Computed values

According to r2SCAN meta-GGA, tetragonal Pb2 S1 Sn2 Te3 (P4mm, no. 99) has a unit cell volume of 259.7 Å³, a number of formula units Z of 1 and a volume per atom of 32.47 Å³.

According to r2SCAN+U, Fe7Mo3O18 (P42/mcm) has a unit cell volume (Z = 2) of 663.0 Å³.

At the r2SCAN meta-GGA level, monoclinic H1 O1 Sc1 Se1 (P2$_1$/m, no. 11) shows a unit cell volume (8 atoms) of 115.1 Å³ and a volume per atom of 14.38 Å³.

According to DFT (PBEsol), rhombohedral Al7 As1 P6 (R3m, no. 160) has a unit cell volume (hexagonal axes, Z = 3) of 872.3 Å³.

At the SG4 level, triclinic La2 O6 Sc1 Y1 (P1, no. 1) shows a unit cell volume of 307.1 Å³ and a number of atoms in the cell of 20.

According to DFT-LDA, trigonal Pt1 Te4 V1 (P-3m1, no. 164) has a unit cell volume of 144.3 Å³ and a number of formula units Z of 1.

According to r2SCAN meta-GGA, monoclinic Pd3 Si4 (C2/m, no. 12) has a unit cell volume of 220.7 Å³ and a number of formula units Z of 2.

According to r2SCAN meta-GGA, SnCoGe (F-43m) has a unit cell volume (Z = 4) of 204.4 Å³ and a volume per atom of 17.04 Å³.

At the r2SCAN meta-GGA level, cubic Ag1 Cl6 Cs2 Rh1 (Fm-3m, no. 225) shows a unit cell volume (40 atoms) of 1054 Å³.

According to r2SCAN+rVV10, CaBi2Cl2 (P-3m1) has a unit cell volume of 466.8 Å³, a number of atoms in the cell of 15 and a volume per atom of 31.12 Å³.

At the PET-OMat-S (machine-learned potential) level, Ca3FeN3 (Cmcm) shows a unit cell volume of 431.1 Å³ and a number of formula units Z of 4.

According to DFT (PBEsol), monoclinic Al1 Au1 (P2$_1$/m, no. 11) has a unit cell volume (8 atoms) of 135.0 Å³.

According to rVV10, Si4GeSn3 (P2) has a unit cell volume of 212.9 Å³ and a number of formula units Z of 1.

At the DFT (PBE) level, La2CdS4 (Fd-3m) shows a unit cell volume of 1634 Å³ and a number of formula units Z of 8.

At the DFT (PBEsol) level, monoclinic Ge1 Li4 O6 Si1 (Cm, no. 8) shows a unit cell volume of 245.4 Å³ and a number of formula units Z of 2.

According to r2SCAN meta-GGA, ScNi (Pm-3m) has a unit cell volume (2 atoms) of 31.24 Å³.

At the r2SCAN+rVV10 level, NaNbOCl4 (C2) shows a unit cell volume (Z = 2) of 316.7 Å³ and a volume per atom of 22.62 Å³.

According to DFT (PBEsol), wurtzite SiGe (P6$_3$mc, no. 186) has a unit cell volume of 84.84 Å³, a number of formula units Z of 2 and a volume per atom of 21.21 Å³.

At the SevenNet-0 (machine-learned potential) level, orthorhombic As1 Ga4 P2 Sb1 (Amm2, no. 38) shows a unit cell volume of 372.7 Å³ and a number of formula units Z of 2.

At the HSE06 hybrid DFT level, Sn4Hg2Se2STe3 (Pm) shows a unit cell volume of 367.4 Å³ and a number of formula units Z of 1.

At the PBE+D4 level, hexagonal silicon carbide (P-6m2, no. 187) shows a unit cell volume (Z = 1) of 17.76 Å³.

According to MACE-MPA-0 (machine-learned potential), LiCuSn2 (P-3m1) has a unit cell volume (4 atoms) of 85.28 Å³.

According to r2SCAN+rVV10, hexagonal Ag1 Nb1 Te2 (P6$_3$mc, no. 186) has a unit cell volume (8 atoms) of 198.5 Å³.

According to r2SCAN meta-GGA, monoclinic As2 At3 P1 Sr6 (C2/m, no. 12) has a unit cell volume (Z = 2) of 888.6 Å³.